First-principles data

At the HSE06 level, BaMnO3 (P63mc) (on the r2SCAN+U structure) (remark: on the structure from r²SCAN+U, of the electrons alone, at long wavelengths) shows a refr. index of 2.13 and a double refraction of 0.494.